Hf₂NbSe₆ in No. 12 | r2SCAN+rVV10 | formation energy relative to the convex hull: 59 meV per atom | energy of cohesion: 5.35 eV/atom | N(EF): 0.35 per eV per atom | bare linear specific-heat coefficient γb: 7.38 mJ/(mol K²) | mass density: 6.91 g/cm3 | ΔEf with SOC: -1.307 eV/atom
Ir₂Rh in No. 139 | r2SCAN meta-GGA | formation energy relative to the convex hull: 8 meV per atom | energy of cohesion: 6.58 eV/atom | N(EF): 0.92 per eV per atom | bare linear specific-heat coefficient γb: 6.54 mJ/(mol K²) | mass density: 19.21 g/cm3 | ΔEf with SOC: -0.027 eV/atom